1. NbOBr$_3$ in Aem2, using the VOBr$_3$ cell parameters: MS1 electron effective mass 5.07 m_e
2. Cs$_4$Au$_2$SbAs in Amm2: PET-OMat-S (machine-learned potential) volume 41.4 Å³/atom
3. TaN(10-10) [P-6m2] on top of Zn$_2$SiO$_4$(11-20): r²SCAN+rVV10 shortest distance across 2.01 Å, interface dipole 0.01 eV
4. Y$_5$Ni$_6$ in Cmmm: r²SCAN plasma frequency 3.26 eV, rms Fermi velocity 3.36 ×10⁵ m/s, resistivity times mean free path 17.0 ×10⁻¹⁶ Ω m², lowest plasma frequency 1.99 eV, highest plasma frequency 3.86 eV, resistivity times mean free path along best axis 12.8 ×10⁻¹⁶ Ω m²
5. Cs$_3$Na$_2$Mn$_2$F$_9$ in I4/mmm: r²SCAN+U largest atomic moment 4.24 μB, magnetisation 0.00 T, lead of parallel spins over the best other order -19 meV per magnetic atom
6. C13H11CdNO7 in P-1: HSE06 calculated layer band gap 3.83 eV
7. RbSrBi in P4/nmm: HSE06 volume 48.3 Å³/atom
8. TlBiW$_2$O$_8$ in C2/c: r²SCAN field gradient Vzz (Tl) 2.19 ×10²¹ V/m², field gradient's asymmetry (Tl) 0.55, field gradient Vzz (Bi) 13.5 ×10²¹ V/m², field gradient's asymmetry (Bi) 0.04, quadrupole coupling size (Bi) 138 MHz, highest NQR line (Bi) 23.0 MHz
9. Mg2Ir2In in P4/mbm: r²SCAN mean Bader charge (Mg) 1.60 e, mean Bader charge (Ir) -1.76 e, mean Bader charge (In) 0.32 e
10. CdHg$_5$Se$_2$Te$_4$ in Cm, neutral native Se interstitial ($\mathrm{Se_{i}}$), simulation box of 36 atoms: TASK calculated widest gap near the Fermi level 0.270 eV, calculated gap between filled and empty levels 0.270 eV
11. C$_{12}$H$_8$Cl$_2$N$_4$Ni in P2$_1$/c: r²SCAN+rVV10 field gradient Vzz (Ni) -5.92 ×10²¹ V/m², field gradient's asymmetry (Ni) 0.45, quadrupole coupling size (Ni) 23.2 MHz, highest NQR line (Ni) 12.0 MHz, field gradient Vzz (Cl) -9.11 ×10²¹ V/m², field gradient's asymmetry (Cl) 0.41
12. Cr$_2$TiTe$_4$ in Cm: HSE06 calculated band gap 0.00 eV